Simulation summary

Formula & Symmetry & Method & Result \\
\hline
ZnP$_2$ & #33 & r2SCAN & unit cell volume 235.9 Å³; number of formula units Z 4; volume per atom 19.66 Å³ \\
Cu$_3$N & #182 & AM05 & unit cell volume (Z = 2) 85.85 Å³; volume per atom 10.73 Å³ \\
Cr$_4$GaS$_8$ & #216 & PBE & unit cell volume 972.0 Å³; number of formula units Z 4; volume per atom 18.69 Å³ \\
Li$_2$HfTa & #25 & PBEsol & unit cell volume 73.53 Å³; number of atoms in the cell 4 \\
Ag$_2$InGaTe$_2$Se$_2$ & #5 & r²SCAN+rVV10 & unit cell volume 460.8 Å³; number of formula units Z 2 \\
ScSbSeTe$_2$ & #12 & PBE+D3(BJ) & unit cell volume (Z = 4) 567.3 Å³; volume per atom 28.36 Å³ \\
KCd$_2$InS$_4$ & #121 & PBEsol & unit cell volume (Z = 2) 429.5 Å³; volume per atom 26.84 Å³ \\
Ruddlesden-Popper Sr2TiO4 & I4/mmm & HSE06+D3 & unit cell volume (Z = 2) 183.3 Å³ \\
Ca$_3$Cu$_8$ & #229 & r2SCAN & unit cell volume (Z = 4) 737.9 Å³ \\
Fr$_4$CaP$_2$ & #166 & PET-MAD-S 1.6 (machine-learned potential) & unit cell volume (hexagonal axes, 21 atoms) 1052 Å³ \\
InAl$_2$N$_3$ & #36 & r2SCAN & unit cell volume 284.6 Å³; number of formula units Z 4 \\
alpha-Ti & P63/mmc & AM05 & unit cell volume 33.50 Å³; number of atoms in the cell 2; volume per atom 16.75 Å³ \\
ScTiSbO$_6$ & #182 & r²SCAN+rVV10 & unit cell volume 208.8 Å³; number of atoms in the cell 18 \\
hexagonal perovskite Ba$_5$Nb$_4$O$_{15}$ & - & PBEsol & unit cell volume (24 atoms) 337.3 Å³ \\
MnFeSi$_2$N$_4$ & #4 & r2SCAN & unit cell volume (Z = 2) 168.3 Å³ \\
NaZnH$_3$ & #221 & SCAN & unit cell volume (5 atoms) 47.50 Å³ \\
SiCO2Cl & C2/m & PBEsol & unit cell volume 415.2 Å³; number of atoms in the cell 20; volume per atom 20.76 Å³ \\
InGaNAs & #25 & PBE & unit cell volume 77.80 Å³; number of atoms in the cell 4; volume per atom 19.45 Å³ \\
TiPt$_3$ & #194 & PBE & unit cell volume (Z = 2) 123.0 Å³ \\
K$_3$CuC$_4$N$_4$ & #161 & r²SCAN+D3(BJ)-ATM & unit cell volume (hexagonal axes) 1341 Å³; number of atoms in the cell 72 \\
Ba$_2$I$_3$Br & #164 & PBEsol & unit cell volume (6 atoms) 225.8 Å³; volume per atom 37.64 Å³ \\
TcAlSi & I4mm & r²SCAN+rVV10 & unit cell volume (6 atoms) 79.68 Å³; volume per atom 13.28 Å³ \\
TiAl$_2$Pt & #123 & PBEsol & unit cell volume (Z = 1) 59.40 Å³; volume per atom 14.85 Å³ \\
Co$_4$Pd & #71 & MACE-MPA-0 (machine-learned potential) & unit cell volume (10 atoms) 119.8 Å³; volume per atom 11.98 Å³ \\